{"formula": "ZrRhIrIn", "sg": "#119", "xc": "r²SCAN", "elastic constant (C11) [GPa]": 277, "elastic constant (C12) [GPa]": 146, "elastic constant (C13) [GPa]": 159, "elastic constant (C33) [GPa]": 291, "elastic constant (C44) [GPa]": 100, "elastic constant (C66) [GPa]": 122}
{"formula": "TiVB2", "sg": "#38", "xc": "r²SCAN", "elastic constant (C11) [GPa]": 559, "elastic constant (C12) [GPa]": 126, "elastic constant (C13) [GPa]": 99.8, "elastic constant (C22) [GPa]": 463, "elastic constant (C23) [GPa]": 122, "elastic constant (C33) [GPa]": 506}
{"formula": "NbMnPd6", "sg": "#123", "xc": "r²SCAN", "elastic constant (C11) [GPa]": 262, "elastic constant (C12) [GPa]": 146, "elastic constant (C13) [GPa]": 145, "elastic constant (C33) [GPa]": 252, "elastic constant (C44) [GPa]": 106, "elastic constant (C66) [GPa]": 107}
{"formula": "UPtIn", "sg": "P-62m", "xc": "r²SCAN", "elastic constant (C11) [GPa]": 153, "elastic constant (C12) [GPa]": 65.7, "elastic constant (C13) [GPa]": 103, "elastic constant (C33) [GPa]": 167, "elastic constant (C44) [GPa]": 58.2}
{"formula": "ZnMoF5", "sg": "#14", "xc": "r²SCAN+U", "elastic constant (C44) [GPa]": 13.5, "elastic constant (C55) [GPa]": 19.8, "elastic constant (C66) [GPa]": 34.6, "elastic constant (C15) [GPa]": 0.8, "elastic constant (C25) [GPa]": 5.9, "elastic constant (C35) [GPa]": -13.6}
{"formula": "HoCd2", "sg": "#191", "xc": "r²SCAN", "elastic constant (C11) [GPa]": 135, "elastic constant (C12) [GPa]": 42.7, "elastic constant (C13) [GPa]": 41.1, "elastic constant (C33) [GPa]": 75.1, "elastic constant (C44) [GPa]": 32.0}
{"formula": "C9H8MnO6", "sg": "#4", "xc": "r²SCAN+rVV10", "elastic constant (C46) [GPa]": 2.0}
{"formula": "HfRh2Zn", "sg": "#123", "xc": "r²SCAN", "elastic constant (C11) [GPa]": 280, "elastic constant (C12) [GPa]": 139, "elastic constant (C13) [GPa]": 168, "elastic constant (C33) [GPa]": 284, "elastic constant (C44) [GPa]": 99.2, "elastic constant (C66) [GPa]": 117}